{"formula": "Ni2RuPt3", "sg": "Cmmm", "xc": "r2SCAN", "resistivity times mean free path along worst axis [×10⁻¹⁶ Ω m²]": 9.97, "spin polarisation of current [%]": -1}
{"formula": "silver(III) fluoride", "sg": "Im3̄", "xc": "r2SCAN", "bulk modulus [GPa]": 19}
{"formula": "BaPt2Au", "sg": "R-3m", "xc": "r2SCAN", "bulk modulus [GPa]": 78}
{"formula": "huntite-type gadolinium gallium borate", "xc": "r2SCAN shifted to the HSE06 gap", "onset of direct absorption at 1 per μm [eV]": 7.09, "calculated onset above band gap [eV]": 0.40, "onset of direct absorption at 10 per μm [eV]": 8.97, "direct absorption at 589 nm [per μm]": 0.00, "efficiency of an ideal solar cell 0.5 μm thick by direct absorption [%]": 0.0}
{"formula": "SnO2", "sg": "I4/m", "xc": "r2SCAN", "distance to the next valence band [eV]": 0.00}
{"formula": "ordered CuIn₀.₅Ga₁.₅", "sg": "P4̄m2", "xc": "r2SCAN", "states at the Fermi level per eV per atom of its element (Cu 3d)": 0.084, "states at the Fermi level per eV per atom of its element (In 5s)": 0.065, "states at the Fermi level per eV per atom of its element (In 5p)": 0.26, "states at the Fermi level per eV per atom of its element (Ga 4s)": 0.082, "states at the Fermi level per eV per atom of its element (Ga 4p)": 0.29}
{"formula": "Ti₂InSi", "sg": "P4/mmm", "xc": "r2SCAN", "remark": "doubtful", "mean Fermi velocity [10⁵ m/s]": 3.630}
{"formula": "Mg3ZnO4", "sg": "Cm", "case": "at 600 K", "xc": "r2SCAN", "median free path (heat carriers) [nm]": 21, "median speed (heat carriers) [km/s]": 3.6, "median lifetime (heat carriers) [ps]": 6.6}
{"formula": "TiSi(110) grown on Bi₄Si₃O₁₂(110)", "xc": "r2SCAN+rVV10", "remark": "this method failed a lab check: work of separation", "work of separation [J/m²]": 1.72}
{"formula": "CaYIn₂", "sg": "Fm3̄m", "xc": "r2SCAN", "states at the Fermi level [per eV per atom]": 0.48}
{"formula": "Ba₃PAs", "sg": "Cmmm", "case": "Ge_As (4-fold site), 1 in 6", "xc": "PET-OMat-S (machine-learned potential)", "substitution energy [eV]": 1.73}
{"formula": "Nb4WMo3", "sg": "P4/mmm", "xc": "r2SCAN", "resistivity at 300 K [μΩ cm]": 4.9}